Calculated properties

Task: estimate the r2SCAN meta-GGA result for Sc5In2Si2 (Cmce).
Answer: energy above the convex hull 53 meV per atom, atomisation energy per atom 4.46 eV atom⁻¹, N(E_F) 0.84 per eV per atom, γ_band 17.82 mJ/(mol K²) and calculated density 4.43 g cm⁻³

Q: What does r2SCAN meta-GGA give for MoAl (Fd-3m)?
A: The energy above the convex hull is 82 meV per atom, the atomisation energy per atom is 4.85 eV atom⁻¹, the N(E_F) is 0.23 per eV per atom, the γ_band is 1.10 mJ/(mol K²) and the calculated density is 6.86 g cm⁻³.

Q: What does r2SCAN meta-GGA give for CaMgIrGe2 (I-4m2)?
A: The energy above the convex hull is 93 meV per atom, the atomisation energy per atom is 4.27 eV atom⁻¹, the N(E_F) is 0.57 per eV per atom, the γ_band is 6.75 mJ/(mol K²), the calculated density is 7.06 g cm⁻³ and the ΔE_f with SOC is -0.533 eV atom⁻¹.

Q: What does r2SCAN meta-GGA give for Cu2MgO4 (R3m)?
A: The energy above the convex hull is 74 meV per atom, the atomisation energy per atom is 4.20 eV atom⁻¹, the N(E_F) is 0.23 per eV per atom, the γ_band is 3.71 mJ/(mol K²) and the calculated density is 5.07 g cm⁻³.

Task: estimate the r2SCAN meta-GGA result for Sr2LaPt4Ga3 (P-4m2).
Answer: energy above the convex hull 97 meV per atom, atomisation energy per atom 4.79 eV atom⁻¹, N(E_F) 0.65 per eV per atom, γ_band 15.2 mJ/(mol K²), calculated density 9.78 g cm⁻³ and ΔE_f with SOC -0.881 eV atom⁻¹

Q: What does r2SCAN meta-GGA give for Y3MgNi (P21/m)?
A: The energy above the convex hull is 66 meV per atom, the atomisation energy per atom is 3.88 eV atom⁻¹, the N(E_F) is 0.69 per eV per atom, the γ_band is 8.10 mJ/(mol K²) and the calculated density is 4.34 g cm⁻³.

Q: What does r2SCAN meta-GGA give for La2MgAg4Zn3 (P-4m2)?
A: The energy above the convex hull is 60 meV per atom, the atomisation energy per atom is 2.80 eV atom⁻¹, the N(E_F) is 0.69 per eV per atom, the γ_band is 16.2 mJ/(mol K²) and the calculated density is 7.15 g cm⁻³.

Task: estimate the r2SCAN meta-GGA result for Sc3Ag4Zn4 (Immm).
Answer: energy above the convex hull 74 meV per atom, atomisation energy per atom 2.92 eV atom⁻¹, N(E_F) 0.57 per eV per atom, γ_band 14.7 mJ/(mol K²) and calculated density 7.04 g cm⁻³

Task: estimate the r2SCAN meta-GGA result for V2Mo6Al (C2/m).
Answer: energy above the convex hull 92 meV per atom, atomisation energy per atom 5.29 eV atom⁻¹, N(E_F) 0.75 per eV per atom, γ_band 15.93 mJ/(mol K²) and calculated density 8.67 g cm⁻³

Q: What does r2SCAN meta-GGA give for PrRhZn (Pnma)?
A: The energy above the convex hull is 0.0 meV per atom, the N(E_F) is 0.47 per eV per atom, the γ_band is 3.36 mJ/(mol K²) and the calculated density is 8.46 g cm⁻³.

Task: estimate the r2SCAN meta-GGA result for Sc3IrZn2 (Cmmm).
Answer: energy above the convex hull 4 meV per atom, atomisation energy per atom 4.36 eV atom⁻¹, N(E_F) 0.59 per eV per atom, γ_band 8.34 mJ/(mol K²), calculated density 7.14 g cm⁻³ and ΔE_f with SOC -0.661 eV atom⁻¹

Q: What does r2SCAN meta-GGA give for Sr2PtAgN (P4/mmm)?
A: The energy above the convex hull is 75 meV per atom, the atomisation energy per atom is 3.97 eV atom⁻¹, the N(E_F) is 0.33 per eV per atom, the γ_band is 3.95 mJ/(mol K²), the calculated density is 7.23 g cm⁻³ and the ΔE_f with SOC is -0.576 eV atom⁻¹.